Fe<sub>2</sub>Y<sub>2</sub>CSi<sub>2</sub> (space group C2/m, monoclinic), at 4.5 GPa by PET-OMat-S (machine-learned potential) → lowest optical phonon at the zone centre (negative if imaginary) 156.4 cm⁻¹